When hexagonal AgAuAl₂O₄ (space group P6̄m2) is calculated with DFT-PBEsol, the unit-cell volume is 88.10 Å³, the number of atoms in the cell is 8 and the volume per atom is 11.01 Å³. We ran PBE+D3(BJ) on orthorhombic BaZrTe₆ (space group Amm2) and found that its unit-cell volume (Z = 2) is 484.8 Å³ and its volume per atom is 30.30 Å³. When Al4AsSb3 (space group R3m) is calculated with SevenNet-l3i5 (machine-learned potential), the unit-cell volume (hexagonal axes) is 688.2 Å³ and the number of formula units Z is 3. We ran DFT-PBEsol on Mg2LiSc3In2 (space group P-4m2) and found that its unit-cell volume (8 atoms) is 170.8 Å³. We ran rigid-ion Morse (force field) on orthorhombic Ba₂SnTiO₆ (space group Amm2) (remark: doubtful) and found that its unit-cell volume (20 atoms) is 268.8 Å³. When cubic Pd₃In (space group Pm3̄m) is calculated with PET-OMat-S (machine-learned potential), the unit-cell volume is 65.79 Å³ and the number of atoms in the cell is 4. We ran DFT-PBEsol on Sc2InTi2N3 (space group P3m1) and found that its unit-cell volume (8 atoms) is 100.8 Å³. When orthorhombic Zr₂Ni₂Sn (space group Cmmm) is calculated with DFT (r2SCAN), the unit-cell volume is 175.5 Å³ and the number of atoms in the cell is 10. We ran hybrid DFT (HSE06) on cubic LaYGaSi (space group F4̄3m) and found that its unit-cell volume is 386.5 Å³ and its number of formula units Z is 4. When monoclinic Mg₈NiCu₂ (space group C2/m) is calculated with DFT (r2SCAN), the unit-cell volume is 399.3 Å³ and the number of atoms in the cell is 22. When LiAlSe2 (space group I-42d) is calculated with BEEF-vdW, the unit-cell volume is 379.0 Å³, the number of formula units Z is 4 and the volume per atom is 23.69 Å³. When rhombohedral AlV₂N₃ (space group R3̄m) is calculated with DFT (r2SCAN), the unit-cell volume (hexagonal axes, Z = 3) is 150.3 Å³. We ran DFT (LDA) on orthorhombic Ti₂BiAs₃ (space group Fmm2) and found that its unit-cell volume (Z = 4) is 428.4 Å³. When tetragonal Ti₂NbN₃ (space group I4/mmm) is calculated with DFT-PBE, the unit-cell volume (12 atoms) is 120.2 Å³. We ran DFT-PBEsol on hexagonal LaCuS₂ (space group P6₃/mmc) and found that its unit-cell volume (8 atoms) is 229.6 Å³. When monoclinic InSbO₄ (space group P2/c) is calculated with DFT (r2SCAN), the unit-cell volume (12 atoms) is 145.0 Å³. When BeCdHgSe3 (space group P3m1) is calculated with DFT-PBEsol, the unit-cell volume (Z = 1) is 146.5 Å³. When rock-salt ScAs is calculated with DFT (r2SCAN), the unit-cell volume (8 atoms) is 164.6 Å³ and the volume per atom is 20.58 Å³. We ran DFT (r2SCAN) on Pa2Ni3ZnGe4 (space group P-4m2) and found that its unit-cell volume (Z = 1) is 161.7 Å³. We ran r²SCAN+U on monoclinic ZnMoF₅ (space group C2/c) and found that its unit-cell volume is 383.3 Å³, its number of formula units Z is 4 and its volume per atom is 13.69 Å³. We ran DFT (r2SCAN) on rhombohedral Ge₇Si (space group R3m) and found that its unit-cell volume (hexagonal axes) is 538.5 Å³ and its number of formula units Z is 3. When tetragonal RhNiAl₂ (space group P4/mmm) is calculated with DFT (LDA), the unit-cell volume (4 atoms) is 48.75 Å³. We ran DFT-PBEsol on La6Sb3Se2S (space group C2/m) and found that its unit-cell volume (Z = 2) is 724.7 Å³ and its volume per atom is 30.20 Å³. When rhombohedral MgZnO₂ (space group R3m) is calculated with PET-OMat-S (machine-learned potential), the unit-cell volume (hexagonal axes, 12 atoms) is 147.8 Å³. When Sc2AlTi2N3 (space group P63/mmc) is calculated with DFT (r2SCAN), the unit-cell volume is 197.1 Å³ and the number of atoms in the cell is 16. We ran r²SCAN+D3(BJ) on tetragonal AlBAs₂ (space group P4̄m2) and found that its unit-cell volume (8 atoms) is 142.5 Å³. When monoclinic MnAl₂C₂ (space group P2/c) is calculated with DFT (r2SCAN), the unit-cell volume (Z = 2) is 114.1 Å³. When InGa2N3 (space group Imm2) is calculated with TM, the unit-cell volume is 152.5 Å³ and the number of formula units Z is 2. We ran PET-OMat-S (machine-learned potential) on tetragonal HfZr₃O₈ (space group P4̄m2) and found that its unit-cell volume (12 atoms) is 137.7 Å³. When tetragonal Ba₂CdCl₂F₄ (space group I4/mmm) is calculated with r²SCAN+rVV10, the unit-cell volume (Z = 2) is 347.6 Å³ and the volume per atom is 19.31 Å³. We ran DFT-PBEsol on cubic Cu (space group Fm3̄m) and found that its unit-cell volume is 45.24 Å³ and its number of atoms in the cell is 4. When monoclinic Ag₃PdCl₇ (space group Cm) is calculated with r²SCAN+rVV10, the unit-cell volume is 530.0 Å³, the number of atoms in the cell is 22 and the volume per atom is 24.09 Å³.